First-principles data

antimony telluride (Sb₂Te₃) (space group Immm); PBEsol; unit cell volume (20 atoms) 611.9 Å³; volume per atom 30.59 Å³
PtPb₂ (space group Fm3̄m); PET-MAD-S 1.6 (machine-learned potential); unit cell volume (12 atoms) 310.0 Å³
Pd₂AuAl₃ (space group P4/mmm); r2SCAN+rVV10; unit cell volume 87.95 Å³; number of formula units Z 1; volume per atom 14.66 Å³
Mg₃AlN (space group Pm3̄m); r²SCAN; unit cell volume (5 atoms) 79.35 Å³
C15 LaRu2 (space group Fd-3m); vdW-DF2; unit cell volume (24 atoms) 501.6 Å³
Li₂B₂O₃F₂ (space group P2₁); r²SCAN; unit cell volume (18 atoms) 152.8 Å³; volume per atom 8.490 Å³
lanthanum silver oxysulfide (LaAgOS) (space group P3m1); MACE-MPA-0 (machine-learned potential) (remark: doubtful); unit cell volume 88.90 Å³; number of atoms in the cell 4; volume per atom 22.23 Å³
LaCaSi₄ (space group P6/mmm); PBEsol; unit cell volume (6 atoms) 121.6 Å³; volume per atom 20.26 Å³
Hf₄Pt₄BiSb₃ (space group Fmm2); rVV10; unit cell volume (48 atoms) 1159 Å³
CeSmO2Cl2 (space group P4mm); r2SCAN+U; unit cell volume (6 atoms) 110.8 Å³
LaRuIrGa₂ (space group I4̄m2); PBEsol; unit cell volume 183.6 Å³; number of formula units Z 2
TiTeO4 (space group C2/c); r2SCAN+D4; unit cell volume (24 atoms) 287.3 Å³; volume per atom 11.97 Å³
Ta₅Ge₃ (space group I4/mcm); r²SCAN; unit cell volume (Z = 4) 527.7 Å³
ZrMoGa (space group I4/mmm); r²SCAN; unit cell volume 213.2 Å³; number of formula units Z 4
CaNi₄Si₆ (space group I4̄2m); PBEsol; unit cell volume 305.2 Å³; number of formula units Z 2
BaAg2MnO6 (space group P1); r²SCAN; unit cell volume 1179 Å³; number of formula units Z 8; volume per atom 14.74 Å³
L12 Fe₃Ga; WC; unit cell volume 47.37 Å³; number of atoms in the cell 4; volume per atom 11.84 Å³
B1 indium nitride; GFN1-xTB (tight binding); unit cell volume (Z = 4) 114.9 Å³; volume per atom 14.36 Å³
KSrCO₃F (space group P6̄m2); PET-MAD-S 1.6+D3(BJ) (machine-learned potential); unit cell volume (Z = 1) 110.4 Å³
CsPbBrCl₂ (space group P4/mmm); PBEsol; unit cell volume 185.6 Å³; number of atoms in the cell 5
Nb3Mo2Co (space group P4/mmm); r²SCAN; unit cell volume 95.29 Å³; number of formula units Z 1
LaBiO2I2 (space group P4mm); rev-vdW-DF2; unit cell volume 152.8 Å³; number of atoms in the cell 6; volume per atom 25.46 Å³
GdPd₂Si₂ (space group I4/mmm); optPBE-vdW; unit cell volume 176.3 Å³; number of atoms in the cell 10; volume per atom 17.63 Å³
AcAgSb2 (space group P4/nmm); r2SCAN+rVV10; unit cell volume (8 atoms) 226.6 Å³; volume per atom 28.33 Å³
Ga₂AlN₃ (space group P3̄m1); PBE; unit cell volume 55.85 Å³; number of atoms in the cell 6
NaBa₃In (space group Cmcm); r2SCAN+rVV10; unit cell volume (20 atoms) 918.6 Å³
TiNiGe (space group Pnma); PBE; unit cell volume 168.4 Å³; number of atoms in the cell 12
Hf₃Co₂Cu (space group P4/mmm); r²SCAN; unit cell volume (Z = 1) 94.59 Å³; volume per atom 15.76 Å³
TlSe-type InGaSe2 (space group I4/mcm); LDA; unit cell volume (16 atoms) 381.4 Å³; volume per atom 23.84 Å³
Ba₂Au₃ZnGa₄ (space group P4̄m2); r²SCAN; unit cell volume (Z = 1) 226.1 Å³
Cs₂KVBr₆ (space group Fm3̄m); PBEsol; unit cell volume (Z = 4) 1390 Å³
Mn₂Ta₃S₆ (space group C222₁); r2SCAN+rVV10; unit cell volume 733.9 Å³; number of atoms in the cell 44; volume per atom 16.68 Å³